Calculations on SnY₄N₃ [#194] with r2SCAN yield a net moment per formula unit of 0.00 μB.
Calculations on Ruddlesden-Popper Ti₂Eu₃O₇ with PBE+U yield a net moment per formula unit of 21.0 μB.
Calculations on AgAsS₂ [#8] with PBE yield a net moment per formula unit of 0.00 μB.
Calculations on Ru₅FeHf₆ [#71] with r2SCAN yield a net moment per formula unit of 0.00 μB.